Crystal & Symmetry & Theory & Average on-site IFC (Pb) [N/m] & Average on-site IFC (B) [N/m] & Average on-site IFC (O) [N/m] \\
\hline
lead tetraborate & No. 31 & r2SCAN meta-GGA & 101 & 492 & 409 \\